Calculated properties

Zn₅S₂Se₂Te [I4̄m2, No. 119] | r2SCAN | cell volume V (20 atoms) 449.8 Å³
Cs2AuInCl6 [Fm-3m] | r2SCAN+rVV10 | volume of the unit cell (40 atoms) 1134 Å³